At the r²SCAN level, Nd₅Si₃C [P6₃/mcm] shows a volume of the unit cell (Z = 2) of 453.8 Å³. At the PET-OMat-S (machine-learned potential) level, MgTiRh4Zn2 [I-4m2] shows a unit cell volume (Z = 4) of 456.4 Å³. At the PET-OMat-S+D3(BJ) (machine-learned potential) level, Ba4Li3AgHf2S10 [P1] shows a volume of the unit cell (20 atoms) of 459.7 Å³. According to r²SCAN, Sc₈SiAs₃Te₄ [R3̄m] has a cell volume V (hexagonal axes) of 1102 Å³, a number of atoms in the cell of 48 and a volume per atom of 22.96 Å³. At the r²SCAN level, Sc₃CuZn₂N [Imma] shows a volume of the unit cell of 843.4 Å³, a number of atoms in the cell of 56 and a volume per atom of 15.06 Å³. According to r²SCAN, Sb₃AsTe₃ [R3m] has a unit-cell volume (hexagonal axes) of 660.7 Å³, a number of formula units Z of 3 and a volume per atom of 31.46 Å³. According to r²SCAN, strontium monoxide [P6₃/mmc] has a unit cell volume of 67.64 Å³ and a number of formula units Z of 2. According to GGA-PBEsol, Ga₃As₂Sb [Cm] has a volume of the unit cell (Z = 4) of 589.8 Å³. At the PW91 level, Rb₂AuGaCl₆ [Fm3̄m] shows a unit cell volume (40 atoms) of 1085 Å³. According to PET-MAD-S 1.6 (machine-learned potential), ZrV2WN2 [I-4m2] has a unit-cell volume of 568.8 Å³ and a number of formula units Z of 8. At the r²SCAN level, Ba₄YNp₃O₁₂ [C2/m] shows a unit cell volume (40 atoms) of 672.8 Å³. According to HSE06+D3, silicon monotelluride [C2] has a unit cell volume of 248.8 Å³, a number of atoms in the cell of 8 and a volume per atom of 31.10 Å³. According to r²SCAN, InAlSn₂ [P4/mmm] has a cell volume (4 atoms) of 98.83 Å³. At the r²SCAN level, MoRu₆Al₅ [Immm] shows a volume of the conventional unit cell of 324.5 Å³ and a number of atoms in the cell of 24. According to MACE-MPA-0 (machine-learned potential), Fe₂GeSi [Pmn2₁] has a cell volume of 100.7 Å³ and a number of atoms in the cell of 8. According to AM05, Ba5Ga [P4/mmm] has a unit cell volume of 303.3 Å³ and a number of atoms in the cell of 6. At the r²SCAN+SOC level, Mg₃CdCu₂ [P4/mmm] shows a unit cell volume of 102.0 Å³ and a number of atoms in the cell of 6. According to PET-OMat-S (machine-learned potential), Ruddlesden-Popper barium orthoplumbate [I4/mmm] has a volume of the unit cell (Z = 2) of 258.5 Å³ and a volume per atom of 18.46 Å³. At the GGA-PBEsol level, Ti4CoBi2 [I4/mcm] shows a unit-cell volume of 523.5 Å³, a number of formula units Z of 4 and a volume per atom of 18.70 Å³. According to PET-MAD-S 1.6 (machine-learned potential), In2AlAs2Sb [P3m1] has a unit-cell volume of 170.8 Å³ and a number of formula units Z of 1. According to r²SCAN, WSeO6 [P312] has a cell volume V (Z = 1) of 81.33 Å³ and a volume per atom of 10.17 Å³. At the MACE-MPA-0+D3(BJ) (machine-learned potential) level, GaAlSe₂ [P6̄m2] shows a cell volume V of 198.0 Å³ and a number of atoms in the cell of 8. At the MACE-MPA-0+D3(BJ) (machine-learned potential) level, Mg2ZrPbO6 [R3] shows a unit cell volume (hexagonal axes) of 360.3 Å³ and a number of atoms in the cell of 30. According to PET-MAD-S 1.6 (machine-learned potential), Pb2Si [Fm-3m] has a unit-cell volume (12 atoms) of 351.3 Å³.